Task: estimate the r2SCAN+rVV10 result for RbMgScTe3 in P21/m.
Answer: average Bader charge of Rb 0.80 e, average Bader charge of Mg 1.60 e, average Bader charge of Sc 1.71 e and average Bader charge of Te -1.37 e

Task: estimate the DFT-r2SCAN result for Rh2K3O6 in R-3, #148.
Answer: average Bader charge of K 0.86 e, average Bader charge of Rh 1.63 e and average Bader charge of O -0.98 e

Q: What does DFT-r2SCAN give for Ag3SBr in Cmcm?
A: The average Bader charge of Ag is 0.45 e, the average Bader charge of S is -0.77 e and the average Bader charge of Br is -0.58 e.

Q: What does DFT-r2SCAN give for SnPt2Ni8 in C2/m, #12?
A: The average Bader charge of Ni is 0.07 e, the average Bader charge of Pt is -0.55 e and the average Bader charge of Sn is 0.55 e.

Q: What does r2SCAN+rVV10 give for C14H15N3OS in P2_1, #4?
A: The average Bader charge of C is 0.27 e, the average Bader charge of H is 0.07 e, the average Bader charge of O is -1.24 e, the average Bader charge of N is -1.28 e and the average Bader charge of S is 0.28 e.

Q: What does DFT-r2SCAN give for TbB2 in P6/mmm?
A: The average Bader charge of Tb is 1.51 e and the average Bader charge of B is -0.76 e.

Q: What does DFT-r2SCAN give for Mn12P5 in I4/m, #87?
A: The average Bader charge of Mn is 0.51 e and the average Bader charge of P is -1.23 e.

Task: estimate the r2SCAN+rVV10 result for TaNaRb2S4 in P-1, #2.
Answer: average Bader charge of Rb 0.84 e, average Bader charge of Na 0.86 e, average Bader charge of Ta 2.07 e and average Bader charge of S -1.15 e

Q: What does DFT-r2SCAN give for Sr3LaPt8 in R3m?
A: The average Bader charge of Sr is 1.37 e, the average Bader charge of La is 1.60 e and the average Bader charge of Pt is -0.71 e.

Q: What does r2SCAN+rVV10 give for PrRb2Cl5 in Pnma, #62?
A: The average Bader charge of Rb is 0.86 e, the average Bader charge of Pr is 2.17 e and the average Bader charge of Cl is -0.78 e.

Task: estimate the r2SCAN+rVV10 result for Rb4At3Br in Cmmm, #65.
Answer: average Bader charge of Rb 0.82 e, average Bader charge of At -0.80 e and average Bader charge of Br -0.86 e

Q: What does DFT-r2SCAN give for AlAgGe2O6 in C2/c, #15?
A: The average Bader charge of Ag is 0.68 e, the average Bader charge of Al is 2.58 e, the average Bader charge of Ge is 2.55 e and the average Bader charge of O is -1.40 e.

Task: estimate the DFT-r2SCAN result for Mn2Al3 in I4/mmm.
Answer: average Bader charge of Mn -0.52 e and average Bader charge of Al 0.35 e

Task: estimate the DFT-r2SCAN result for ScPt2Ba3O9 in P-3m1, #164.
Answer: average Bader charge of Ba 1.59 e, average Bader charge of Pt 1.73 e, average Bader charge of Sc 2.08 e and average Bader charge of O -1.15 e

Task: estimate the DFT-r2SCAN result for SrBa2TeO6 in C2/m, #12.
Answer: average Bader charge of Ba 1.60 e, average Bader charge of Sr 1.60 e, average Bader charge of Te 3.41 e and average Bader charge of O -1.37 e

Q: What does r2SCAN+rVV10 give for Rb4La3BiS8 in R-3m?
A: The average Bader charge of Rb is 0.80 e, the average Bader charge of La is 1.92 e, the average Bader charge of Bi is 1.38 e and the average Bader charge of S is -1.29 e.

Task: estimate the DFT-r2SCAN result for Ho2ReB6 in Pbam.
Answer: average Bader charge of Ho 1.63 e, average Bader charge of Re 0.24 e and average Bader charge of B -0.58 e

Q: What does r2SCAN+rVV10 give for In2Tl3KBr6 in C2/m, #12?
A: The average Bader charge of K is 0.84 e, the average Bader charge of Tl is 0.67 e, the average Bader charge of In is 0.72 e and the average Bader charge of Br is -0.71 e.

Task: estimate the DFT-r2SCAN result for RuAgTeO6 in P-31c, #163.
Answer: average Bader charge of Ag 0.90 e, average Bader charge of Ru 2.08 e, average Bader charge of Te 3.32 e and average Bader charge of O -1.05 e

Q: What does DFT-r2SCAN give for SiO2 in Cmcm, #63?
A: The average Bader charge of Si is 3.38 e and the average Bader charge of O is -1.69 e.

Q: What does DFT-r2SCAN give for WGd2O6 in P2/c, #13?
A: The average Bader charge of Gd is 2.21 e, the average Bader charge of W is 3.11 e and the average Bader charge of O is -1.26 e.

Q: What does DFT-r2SCAN give for Ga9Mn2 in P2_1/c, #14?
A: The average Bader charge of Mn is 0.28 e and the average Bader charge of Ga is -0.06 e.

Q: What does DFT-r2SCAN give for La2Ni2Cu3 in C2/m?
A: The average Bader charge of La is 1.40 e, the average Bader charge of Ni is -0.71 e and the average Bader charge of Cu is -0.46 e.

Q: What does DFT-r2SCAN give for PbCuHo in P6_3/mmc, #194?
A: The average Bader charge of Ho is 1.56 e, the average Bader charge of Cu is -0.43 e and the average Bader charge of Pb is -1.13 e.